* Fm-3m Ir(111) on P63mc CdS(10-10): r2SCAN+rVV10 minimum distance across the interface d_min 2.38 Å, interface dipole barrier 0.811 eV
* Ba4SbAs2 (space group I-42d, No. 122): r2SCAN+rVV10 intensity reflection coefficient at 450 nm 31 %, intensity reflection coefficient at 550 nm 34 %, intensity reflection coefficient at 633 nm 29 %, intensity reflection coefficient at 650 nm 27 %
* TaCu3 (space group P4/mmm, No. 123): DFT (r2SCAN) shear modulus of elasticity 48 GPa, Young's modulus E 133 GPa
* Na4Ni3MnO8 (space group C2/m, No. 12): r2SCAN+U N_v at 300 K 1.4e+20 cm⁻³, energy offset ΔE to the next same-spin valence band 0.07 eV, energy distance to the opposite-spin VBM 0.05 eV
* HfPd8Zn2 (space group C2/m, No. 12): DFT (r2SCAN) density of states at the Fermi level with spin-orbit coupling 0.51 per eV per atom
* Au5LaS4 (space group P-1): optPBE-vdW calculated minimum direct band gap 1.177 eV
* YCoNiSi2(001) (space group I-4m2, No. 119), Y termination above Si: DFT (r2SCAN) electron work function 2.93 eV
* Zr9Mo4Si (space group P63/mmc, No. 194): DFT (r2SCAN) average QTAIM atomic volume of Zr 18.8 Å^3, average QTAIM atomic volume of Mo 23.3 Å^3, average QTAIM atomic volume of Si 26.1 Å^3
* Pd2Ge3 (space group Pnma): DFT (r2SCAN) resistivity–mean free path product along the worst axis 108 ×10⁻¹⁶ Ω m²
* Ti6AlSn (space group P-6m2, No. 187): DFT (r2SCAN) Ti 3d projected DOS at the Fermi level (states/eV per Ti atom) 0.75, Al 3p projected DOS at the Fermi level (states/eV per Al atom) 0.30, Sn 5s projected DOS at the Fermi level (states/eV per Sn atom) 0.006, Sn 5p projected DOS at the Fermi level (states/eV per Sn atom) 0.21
* Ti2CoRhAs2 (space group Pm): r2SCAN shifted to the HSE06 gap index of refraction for b-polarized light (589 nm) 5.23, n_a(589 nm) 5.27, index of refraction at 589 nm for light polarized perpendicular to the ab-plane 5.41
* LaTaO4 (space group C2/c), at 300 K: DFT (r2SCAN) phonon frequency at which cumulative κ_lat reaches 50% of the total 66 1/cm, phonon frequency at which cumulative κ_lat reaches 90% of the total 340 1/cm
* Sr2MgHfS5 (space group Cmc21, No. 36): DFT (r2SCAN) ε_∞ 5.34, ionic contribution to the dielectric constant 17.0, index of refraction (n) 2.31, optical anisotropy Δn 0.205, sub-bandgap reflectance 0.157, electronic polarizability α_e 30.0 Å³ per formula unit
* MoAgPt (space group I4mm, No. 107): vdW-DF-cx (remark: doubtful: it includes the strain energy of another functional's geometry) formation energy per atom 0.03 eV/atom
* C19H11Cl2MnN3 (space group P-1, No. 2): r2SCAN+rVV10 Θ_CW 0.050 K
* BaCa2VF8 (space group P2/m): r2SCAN+SOC magnetocrystalline anisotropy constant 0.071 MJ/m³, magnetic anisotropy energy (MAE) 0.078 meV per magnetic atom, spin magnetization 0.20 T